DFT results

We ran r2SCAN on In2TeSe (P4/mmm, tetragonal) and found that its unit-cell volume is 111.3 Å³ and its number of formula units Z is 1. We ran PET-OMat-S (machine-learned potential) on Pb4Sr3Ba (Cm, monoclinic) and found that its unit cell volume (16 atoms) is 623.4 Å³. When K2Ag2TiS4 (P1) is calculated with LDA, the unit cell volume is 405.4 Å³ and the number of formula units Z is 2. We ran SevenNet-l3i5 (machine-learned potential) on CuSbF6 (R-3) and found that its volume of the unit cell (hexagonal axes) is 383.6 Å³, its number of formula units Z is 3 and its volume per atom is 15.98 Å³.